Calculated properties

1. B2 V1 W1 (space group Amm2): TM unit cell volume 77.21 Å³, number of formula units Z 2, volume per atom 9.651 Å³
2. B1 Ga1 In2 N4 (space group Amm2): DFT (PBEsol) conventional cell volume 187.0 Å³, number of formula units Z 2
3. Mo3 Nb1 W1 (space group Fmm2): MACE-MPA-0 (machine-learned potential) cell volume (20 atoms) 324.0 Å³
4. Ba1 Pt2 Sb6 Sr1 (space group Amm2): DFT (PBE) unit cell volume 564.1 Å³, number of formula units Z 2
5. Heusler NbCo2Ga: SCAN cell volume 208.7 Å³, number of formula units Z 4
6. Al4 In1 P4 Sb1 (space group R3m): r2SCAN meta-GGA unit-cell volume (hexagonal axes) 693.5 Å³, number of formula units Z 3
7. antiperovskite Fe3RhN (space group Pm-3m): r2SCAN meta-GGA volume of the conventional unit cell 56.50 Å³, number of formula units Z 1, volume per atom 11.30 Å³
8. Tm10In3Sb3 (space group P-62m): r2SCAN+rVV10 cell volume V (Z = 1) 422.9 Å³
9. Mg1 Ni2 O5 (space group Cmcm): r2SCAN meta-GGA unit cell volume (Z = 4) 408.0 Å³
10. Al2 Pt3 Zn3 (space group R3m): PET-OMAD-S (machine-learned potential) conventional cell volume (hexagonal axes, Z = 3) 377.8 Å³
11. Rb3KCd2Pb2 (space group Pm): DFT (PBEsol) unit cell volume (8 atoms) 323.5 Å³, volume per atom 40.44 Å³
12. ordered In0.5GaAl0.5O3 (space group R-3): MS-B86bl (remark: doubtful: the cell isn't fully relaxed) unit cell volume (hexagonal axes, 30 atoms) 323.5 Å³